Computed values

* ScB7N8 (Cmm2): PBE+D3(BJ) volume of the conventional unit cell 301.5 Å³, number of atoms in the cell 32
* CoPt3O6 (Cmmm): r2SCANh (remark: not the ground state) volume of the conventional unit cell 220.6 Å³, number of formula units Z 2